LaPd5 (P6/mmm) / DFT-r2SCAN / volume of the unit cell (6 atoms) 110.5 Å³ / volume per atom 18.42 Å³
Pt4Ni3PdAu4In4 (I4mm) / PET-OMat-S (machine-learned potential) / volume of the unit cell (32 atoms) 525.7 Å³
GaB4As4Sb (Imm2) / optPBE-vdW / volume of the unit cell 336.7 Å³ / number of atoms in the cell 20
tantalum(V) oxide (Ta2O5) (I4/mmm) / DFT-PBEsol / volume of the unit cell (Z = 2) 264.4 Å³
NaAuZn2Sn (I4mm) / DFT-PBEsol / volume of the unit cell 202.1 Å³ / number of formula units Z 2 / volume per atom 20.21 Å³
Ba4SrRu3O12 (P63mc) / DFT-r2SCAN / volume of the unit cell 590.0 Å³ / number of formula units Z 2
Sc2MnTiO6 (R3) / rigid-ion Morse (force field) / volume of the unit cell (hexagonal axes, Z = 3) 343.6 Å³ / volume per atom 11.45 Å³
Ca4VBi5O13 (Pm) / PBE+U / volume of the unit cell 368.5 Å³ / number of formula units Z 1
Hf2ZrSiO8 (Amm2) / SevenNet-0 (machine-learned potential) / volume of the unit cell 272.9 Å³ / number of formula units Z 2
rock-salt manganese monoxide / r²SCAN+U / volume of the unit cell (Z = 4) 87.60 Å³
Ni5B3 (I4/mcm) / DFT-r2SCAN / volume of the unit cell (32 atoms) 269.8 Å³ / volume per atom 8.430 Å³
vanadium diiodide (VI2) (R-3m) / r²SCAN+U+rVV10 / volume of the unit cell (hexagonal axes) 587.0 Å³ / number of formula units Z 6
In4GaP5 (I-4) / PET-MAD-S 1.6+D3(BJ) (machine-learned potential) / volume of the unit cell 483.4 Å³ / number of formula units Z 2
Y6IrS5 (C2/m) / DFT-r2SCAN / volume of the unit cell (Z = 2) 528.7 Å³
CsEuZnSe3 (Cmcm) / r²SCAN+rVV10 / volume of the unit cell (24 atoms) 738.0 Å³ / volume per atom 30.75 Å³
Hg2Cd6S7Se (P3m1) / MACE-MPA-0 (machine-learned potential) / volume of the unit cell 431.8 Å³ / number of formula units Z 1
Tb2CuGe6 (Amm2) / DFT-r2SCAN / volume of the unit cell (18 atoms) 349.9 Å³ / volume per atom 19.44 Å³
Cd3ZnS4 (P3m1) / MACE-MPA-0 (machine-learned potential) / volume of the unit cell 197.9 Å³ / number of formula units Z 1
Ca4S3Se (P4/mmm) / PET-MAD-S 1.6 (machine-learned potential) / volume of the unit cell 191.8 Å³ / number of atoms in the cell 8 / volume per atom 23.97 Å³
Pd13Al2 (C2/m) / DFT-PBEsol / volume of the unit cell (Z = 2) 431.4 Å³ / volume per atom 14.38 Å³
BaSr2Mn4Hg2As4 (I4/mmm) / DFT-r2SCAN / volume of the unit cell 620.4 Å³ / number of atoms in the cell 26
SnGe2STe2 (Cm) / DFT-PBE / volume of the unit cell 331.9 Å³ / number of atoms in the cell 12
CaPb4Se5 (I4/m) / PET-OMat-S (machine-learned potential) / volume of the unit cell 587.8 Å³ / number of atoms in the cell 20
CaHg3F8 (Pm-3m) / PET-MAD-S 1.6 (machine-learned potential) / volume of the unit cell 168.7 Å³ / number of formula units Z 1
CsRu(CN)3 (I-43m) / r²SCAN+rVV10 / volume of the unit cell (64 atoms) 1119 Å³ / volume per atom 17.49 Å³
ZrNbMo2Si2 (Pmn21) / DFT-PBEsol / volume of the unit cell (12 atoms) 190.1 Å³
hexagonal close-packed aluminum / PBE+D3 / volume of the unit cell 32.37 Å³ / number of atoms in the cell 2
In2SnTe (I-42d) / DFT-PBEsol / volume of the unit cell (16 atoms) 573.9 Å³
Tl2O3 (Ia-3) / revPBE+D3 / volume of the unit cell (Z = 16) 1228 Å³ / volume per atom 15.35 Å³
Ir3NiSi2 (P-4m2) / r²SCAN+rVV10 / volume of the unit cell (6 atoms) 85.02 Å³
Y2MoO6 (C2/c) / r²SCAN0 / volume of the unit cell 904.3 Å³ / number of atoms in the cell 72
InGa3N2As2 (Pm) / WC / volume of the unit cell 142.4 Å³ / number of formula units Z 1